DFT results

formula & space group & system & theory & result \\
\hline
Nb2CSn MAX phase & P63/mmc & - & DFT-PBEsol & DOS near E_F (about ±0.2 eV) 0.437 states/eV per atom \\
HfWCN & P3m1 & - & DFT-r2SCAN & DOS near E_F (about ±0.2 eV) 0.372 states/eV per atom; mean Fermi velocity ⟨v_F⟩ 3.622 10⁵ m/s; isotropically averaged Drude plasma energy 3.652 eV; ω_p (basal plane) 4.384 eV; intraband plasma energy for polarisation parallel to the c axis 1.254 eV; directionally averaged resistivity–mean free path product 15.51 10⁻¹⁶ Ω m² \\
rock-salt NbC & Fm-3m & - & DFT-r2SCAN & DOS near E_F (about ±0.2 eV) 0.352 states/eV per atom; mean Fermi velocity ⟨v_F⟩ 8.495 10⁵ m/s; isotropically averaged Drude plasma energy 7.633 eV; directionally averaged resistivity–mean free path product 7.217 10⁻¹⁶ Ω m² \\
CaSn & Cmcm & using the BaSn cell parameters & DFT (LDA) & DOS near E_F (about ±0.2 eV) 0.530 states/eV per atom; mean Fermi velocity ⟨v_F⟩ 3.795 10⁵ m/s \\